DFT results

When MgLa2Co2 (Cmmm) (-1.2% uniaxial strain along [001]) is calculated with PBEsol+DMFT, the electronic heat capacity coefficient γ is 19.370 mJ/(mol K²).
We ran PBEsol+DMFT on RuPt$_{2}$Zn (P4/mmm) and found that its electronic heat capacity coefficient γ is 10.344 mJ/(mol K²).
When TaV$_{5}$ (P2/m) is calculated with PBEsol+DMFT, the electronic heat capacity coefficient γ is 30.816 mJ/(mol K²).
We ran PBEsol+DMFT on MnV (Pm-3m) and found that its electronic heat capacity coefficient γ is 1.746 mJ/(mol K²).